First-principles data

DFT-r2SCAN predicts that Ti3Ta2Mn3 (Immm) has an unscreened Drude ħω_p of 4.65 eV, a smallest principal Drude plasma energy ħω_p of 3.31 eV, an energy of the lowest-lying plasmon of 18.78 eV, a plasmonic figure of merit −ε′/ε″ at 633 nm of 0.00, a solar absorptance of an opaque sample of 40 % and a visible light transmission (VLT) through a 10 nm film of 25 %. r²SCAN with HSE06 band edges gives V_Nb in KNb3O8 (Cmcm) (Wyckoff position 4c at (0, 0.76, 0.25)) a number of unpaired electrons (q = -3) of 0.00 and a number of unpaired electrons (q = -5) of 0.00. DFT-r2SCAN predicts that YRhSn (Pnma) has a N_4d(E_F) of Y in states/(eV·Y atom) of 0.54, a N_4d(E_F) of Rh in states/(eV·Rh atom) of 0.50, a N_5s(E_F) of Sn in states/(eV·Sn atom) of 0.026 and a N_5p(E_F) of Sn in states/(eV·Sn atom) of 0.40. r²SCAN+U+rVV10 gives LiIn2CrBr6 (P21/c) an absolute value of eQV_zz/h at the indium nucleus of 34.9 MHz, a position of the highest-frequency peak in the indium NQR spectrum of 5.62 MHz, a main component V_zz of the EFG tensor at Cr of -0.165 ×10²¹ V/m², an EFG asymmetry (Cr) of 0.95, an absolute value of eQV_zz/h at the chromium nucleus of 0.597 MHz and a position of the highest-frequency peak in the chromium NQR spectrum of 0.340 MHz. DFT-r2SCAN gives K2CaCu6O2(AsO4)4 (C2) an As–O nearest-neighbor distance of 1.67 Å, a Cu–O nearest-neighbor distance of 1.90 Å, a Ca–O nearest-neighbor distance of 2.28 Å and a K–O nearest-neighbor distance of 2.64 Å. DFT-r2SCAN predicts that K2Cd2Ge2O7 (P-31m) has a hull distance of 0.0 meV per atom, an energy of cohesion of 4.17 eV per atom and a density of 5.10 g/cc. DFT-PBEsol predicts that NaIn2GaBr4 (P2/m) (on the lattice of NaIn2GaI4) has a frequency of the lowest Γ-point optical mode (negative values denote imaginary frequencies) of -44.08 cm^-1, an average high-frequency dielectric constant of 4.775 and a static refractive index n(0) averaged over directions of 2.185. G0W0+BSE predicts that CaGeSeO6 (P312) has a binding energy E_b of the lowest-energy direct exciton of 1.578 eV, an energy of the lowest optically active exciton of 4.740 eV and a refractive index at 589 nm including excitonic effects of 1.858. DFT-PBEsol predicts that In3AlNSb3 (Cm) has a mean bond length between the Sb site and its 4 nearest neighbours of 2.990 Å. HSEsol predicts that BiAlO3 (Cm) (cell parameters taken from BiGaO3) has a computed bandgap energy of 3.49 eV. DFT-r2SCAN predicts that ScMgCo (Cmcm) has a fractional change in magnetic moment per fractional change in volume of 0.88 and a B of 59.6 GPa. r²SCAN with HSE06 band edges predicts that Mg_Tm in TmAcWO6 (P312) has an emission linewidth at room temperature for electron capture by the 0 charge state of 0.75 eV. MACE-MPA-0 (machine-learned potential) predicts that HfScRu (Pmmm) (-0.75% uniaxial strain along [010]) has a cell volume per atom of 18.7 Å3/atom. PET-MAD-S 1.6+D3(BJ) (machine-learned potential) predicts that ScRhTe (F-43m) (+2.25% biaxial strain in the (001) plane) has a cell volume per atom of 20.9 Å3/atom. EV93 predicts that Si2H2Cl4 (P21/c) (at 2 GPa) has a computed bandgap energy of 4.90 eV. DFT-r2SCAN predicts that Sc5Ge3S (P63/mcm) has a ratio of absorption cross-section to particle volume for a small sphere suspended in water at wavelengths of 400 to 700 nm of 13 μm²/μm³ and a ratio of absorption cross-section to particle volume for a small sphere suspended in water at wavelengths of 700 to 1350 nm of 5.6 μm²/μm³.